Within DFT-r2SCAN, ScMgAu4Zn2 (R-3m) (remark: metallic, and in good metals electrons carry most of the heat) is found to have a Pugh's ductility index (B/G) of 4.86, a longitudinal elastic wave velocity (vl) of 3.48 km s⁻¹, a transverse wave speed cT of 1.40 km s⁻¹, a Debye velocity of 1.58 km s⁻¹, a T_Debye of 184 K and a minimum lattice contribution to the thermal conductivity of 0.53 W/m-K.